DFT results

crystal & theory & EOT [nm] \\
\hline
threefold-coordinated F in 2 nm HfO$_{2}$ on 1.43 nm SiO$_{2}$ with a −0.2 V dipole & GGA-PBEsol & 1.88 \\